First-principles data

| Compound | Space group | Method | Result | experimental value |
|---|---|---|---|---|
| Sr5Sn2As6 | Pbam | hybrid DFT (HSE06) | calculated energy gap 0.68 eV | - |
| In2Te | Immm, No. 71 | DFT (PBEsol) | ρ_calc 5.97 g/cm^3; density of states at the Fermi level 0.31 per eV per atom | In2Te (phase not stated): density = 6.47 g/cm³ |
| Ca2SeF2 | Fmmm, No. 69 | BEEF-vdW | volume 18.5 A^3/atom | - |
| Rb3VBr6 | P21/c, No. 14 | r2SCAN+U+rVV10 | effective electron mass at 18° to the a* axis 21 mₑ; me* along b 33 mₑ | - |